DFT results

r2SCAN predicts that CuP3O9 (space group P212121) has a hole mass (along c) of 12 m_e, a hole mass (along b) of 17 m_e and a hole mass (along a) of 19 m_e.